Computed values

* AgGaTeS (I-42d, No. 122), random substitutional alloy: HSE06 calculated electronic band gap Eg with SOC included 1.37 eV, calculated bowing constant of the band gap 1.27 eV, band gap bowing with SOC 1.20 eV
* CdxMg1−xSiAs2 (x = 0.25) (I-42d, No. 122), random substitutional alloy: HSE06 calculated electronic band gap Eg with SOC included 1.75 eV
* Ta3Nb4Au (Pmmm, No. 47): r²SCAN calculated electronic band gap Eg with SOC included 0.00 eV
* Mg2HgGe (Fm-3m, No. 225): HSE06 calculated electronic band gap Eg with SOC included 0.00 eV
* CeAl31N32 (P-43m, No. 215): HSE06 calculated electronic band gap Eg with SOC included 1.91 eV
* Sr2Pd3ZnSb4 (P-4m2, No. 115): r²SCAN calculated electronic band gap Eg with SOC included 0.00 eV
* TaNb4Mn5 (P4/mmm, No. 123): r²SCAN calculated electronic band gap Eg with SOC included 0.00 eV
* PdPtCuSn (F-43m): r²SCAN calculated electronic band gap Eg with SOC included 0.00 eV
* Au2Zn2Ga (Pmmn, No. 59): r²SCAN calculated electronic band gap Eg with SOC included 0.00 eV
* Sr2CaYTe4 (P2/m, No. 10): r2SCAN+rVV10 calculated electronic band gap Eg with SOC included 0.00 eV
* Ni3Ir2Cu (Fddd, No. 70): r²SCAN calculated electronic band gap Eg with SOC included 0.00 eV
* Ca5Pu3N8 (R-3m): r²SCAN calculated electronic band gap Eg with SOC included 0.00 eV